DFT results

| crystal | symmetry | case | theory | remark | result |
|---|---|---|---|---|---|
| orthorhombic CaNiSn3 (111) | Cmmm, #65 | no spin | r²SCAN | - | surface energy 0.84 J/m² |
| trigonal Br2La2Si | P-3m1, #164 | - | rev-vdW-DF2 | - | lowest optical phonon at the zone centre (negative if imaginary) 66.48 cm⁻¹ |
| orthorhombic Cu3Se2TaTe2 | Cmm2, #35 | electrons | r²SCAN with spin–orbit coupling | The undoped crystal's own electrons and holes change the coefficient by 10 μV/K or more up to 10¹⁸ per cm³ at 900 K, and the second set's often at heavier doping and lower temperature too. Those values hang on the gap, and on giving electrons and holes the same relaxation time. r2SCAN usually makes a gap too narrow. HSE06 gives these bands a gap of 1.73 eV | highest power factor over relaxation time (300 K) 14 ×10¹⁰ W/(m K² s); highest power factor over relaxation time (600 K) 28 ×10¹⁰ W/(m K² s); highest power factor over relaxation time (900 K) 34 ×10¹⁰ W/(m K² s) |
| triclinic AlO4V | P-1, #2 | holes | r²SCAN with spin–orbit coupling | The holes are so heavy that they may hop rather than move in bands, which the calculation assumes | highest power factor over relaxation time (300 K) 5.7 ×10¹⁰ W/(m K² s) |
| C2H6BaN8O4 | C2/c | - | r²SCAN+rVV10 shifted to the HSE06 gap | - | onset of direct absorption at 1 per μm 5.22 eV; computed onset above band gap 0.06 eV; onset of direct absorption at 10 per μm 5.34 eV; direct absorption at 589 nm 0.00 per μm; efficiency of an ideal solar cell 0.5 μm thick by direct absorption 0.0 % |
| AgTeF5 | Pnma | - | r²SCAN+rVV10 | - | mean Bader charge (Ag) 0.85 e; mean Bader charge (Te) 2.77 e; mean Bader charge (F) -0.72 e |
| trigonal Ag15Co15InO38Pt2Sb | P3, #143 | - | r²SCAN+U+rVV10 | - | computed band gap 0.78 eV |
| orthorhombic CuLa2NiSi4 | Amm2, #38 | -1.2% biaxial strain in the (001) plane | MACE-MPA-0 (machine-learned potential) | - | volume 18.2 Å³ per atom |